According to PBEsol, Au3GeBi2 (I4/mmm) has a unit cell volume of 275.5 Å³, a number of formula units Z of 2 and a volume per atom of 22.96 Å³. At the r2SCAN level, Sc2BiTe (P63/mmc) shows a unit cell volume of 211.4 Å³ and a number of atoms in the cell of 8. At the rMS-RPBEl level, W5AlN6 (P3m1) shows a unit cell volume (12 atoms) of 138.9 Å³. According to vdW-DF2, BIBO (BiB3O6) has a unit cell volume (Z = 2) of 245.0 Å³.